First-principles data

With r²SCAN+rVV10, we obtain for PtBrCl2 in C2/m a net moment of 0.00 μB/formula unit. With DFT-r2SCAN, we obtain for EuBa26Ge12O3 in I4/m (remark: the magnetic order is undecided) a net moment of 6.94 μB/formula unit. With r²SCAN+rVV10, we obtain for AlHTe in Pnnm a net moment of 0.00 μB/formula unit. With DFT-HSE06, we obtain for Cu2Na2TeO6 in C2/m a net moment of 0.00 μB/formula unit. Calculations on CoKO2 in P-3m1 with r²SCAN+U yield a net moment of 0.00 μB/formula unit. Calculations on Al13Co4Si4 in F-43m with DFT-PBE yield a net moment of 0.00 μB/formula unit. Calculations on CrMgRaF7 in P21/c with r²SCAN+U (remark: the magnetic order is undecided) yield a net moment of 3.0 μB/formula unit. Calculations on Ni8Ge8Te7SeO48 in P312 with r²SCAN+U yield a net moment of 0.00 μB/formula unit. With DFT-r2SCAN, we obtain for Th2K2O5 in C2/m a net moment of 0.00 μB/formula unit. Calculations on CuLiRb2S2 in P-4m2 with DFT-r2SCAN yield a net moment of 0.00 μB/formula unit. Calculations on K3CePu3Se8 in R-3m with r²SCAN+rVV10 yield a net moment of 15.0 μB/formula unit. Calculations on RuTiSr2O6 in P4/mbm with DFT-r2SCAN yield a net moment of 2.00 μB/formula unit.